Calculated properties

In experiments on CuGaO2 (R-3m), the standard entropy is 83.3 J/(mol K) (298 K). GGA-PBEsol gives 2H-CuGaO2 an entropy at 298.15 K of 84.56 J/(mol K).